Simulation summary

Task: estimate the r2SCAN result for Ag3CmF7 in Cm.
Answer: Cm spin moment magnitude (with SOC) 6.03 μ_B and net spin moment with SOC 5.87 μB per formula unit

Task: estimate the r2SCAN result for FrRb2PtO4 in Immm.
Answer: abs(m_spin) on Pt (SOC) 0.82 μ_B and abs(m_spin) on O (SOC) 0.38 μ_B

Task: estimate the r2SCAN result for LaGd2Mg3Pd2Au in Amm2.
Answer: abs(m_spin) on Gd (SOC) 7.18 μ_B

Task: estimate the r²SCAN+U+rVV10 result for KPb2CrBr8 in P2/m.
Answer: abs(m_spin) on Cr (SOC) 2.93 μ_B

Task: estimate the r2SCAN result for Ce5UN6 in C2/m.
Answer: abs(m_spin) on Ce (SOC) 0.59 μ_B and abs(m_spin) on U (SOC) 0.64 μ_B

Task: estimate the r²SCAN+U+rVV10 result for Tl2MnPuCl8 in P2/m.
Answer: abs(m_spin) on Mn (SOC) 4.39 μ_B and abs(m_spin) on Pu (SOC) 3.71 μ_B

Task: estimate the r2SCAN result for AgCm3SnS7 in P63.
Answer: Cm spin moment magnitude (with SOC) 6.54 μ_B and net spin moment with SOC 6.84 μB per formula unit

Task: estimate the r2SCAN result for Y2Ni3IrAs4 in P-4m2.
Answer: abs(m_spin) on Ir (SOC) 0.17 μ_B

Task: estimate the r2SCAN result for Na3FeSn3S8 in R-3m.
Answer: abs(m_spin) on Fe (SOC) 3.58 μ_B

Task: estimate the r2SCAN result for Ba3MgPt2O9 in P63/mmc.
Answer: abs(m_spin) on Pt (SOC) 0.00 μ_B, abs(m_spin) on O (SOC) 0.00 μ_B and net spin moment with SOC 0.00 μB per formula unit

Q: What does r²SCAN+U give for Cs2TlMo3F12 in C2/m?
A: The abs(m_spin) on Mo (SOC) is 1.69 μ_B and the net spin moment with SOC is 3.00 μB per formula unit.

Task: estimate the r2SCAN result for Ga2CrNpO8 in Cmmm.
Answer: abs(m_spin) on Cr (SOC) 1.68 μ_B and abs(m_spin) on Np (SOC) 1.00 μ_B